According to DFT-PBE, Al3NbPt2 (Pmc2_1) has a unit cell volume (Z = 2) of 188.0 Å³.
According to vdW-DF3-opt1, AgCs2F3 (Immm) has a volume of the conventional unit cell (Z = 2) of 257.0 Å³.
At the DFT (r2SCAN) level, Ta4V3 (P6/mmm) shows a volume of the unit cell of 113.2 Å³ and a number of atoms in the cell of 7.
At the r2SCANh level, BaCaMgMoO6 (F-43m) shows a cell volume V of 497.8 Å³ and a number of atoms in the cell of 40.
According to DFT-PBEsol, In3P2Sb (P3m1) has a unit cell volume of 168.7 Å³ and a number of formula units Z of 1.
At the vdW-DF-C09 level, ordered W0.5Mo0.5O3 (Pm) shows a cell volume (8 atoms) of 97.92 Å³.
At the optB88-vdW level, Rh2SnY (I4/mmm) shows a unit cell volume (8 atoms) of 149.4 Å³.
According to PET-OMat-S (machine-learned potential), Si4TaTi (Amm2) has a cell volume of 176.2 Å³ and a number of atoms in the cell of 12.
According to DFT (r2SCAN), Ru2Sc3Tl (P4/mmm) has a cell volume (6 atoms) of 110.7 Å³.
At the r2SCAN+U level, MnO4Zn3 (Pmn2_1) shows a conventional cell volume (16 atoms) of 195.5 Å³.
At the DFT (r2SCAN) level, FeMo3 (Cmmm) shows a volume of the conventional unit cell of 118.1 Å³, a number of formula units Z of 2 and a volume per atom of 14.76 Å³.
At the rigid-ion Morse (force field) level, O3SrZr (Cmcm) shows a volume of the conventional unit cell (Z = 8) of 563.1 Å³.
At the r2SCAN+rVV10 level, MoSe6V2 (C2/m) shows a unit cell volume of 370.8 Å³, a number of formula units Z of 2 and a volume per atom of 20.60 Å³.
At the PET-MAD-S 1.6 (machine-learned potential) level, W2Zr3 (I4/mmm) shows a unit cell volume (10 atoms) of 198.9 Å³.
At the DFT (r2SCAN) level, Sb2Zn3 (P-3m1) shows a unit cell volume (5 atoms) of 110.6 Å³.
According to vdW-DF2, Sn2PtS3Se3 (Cm) has a unit cell volume of 469.0 Å³ and a number of atoms in the cell of 18.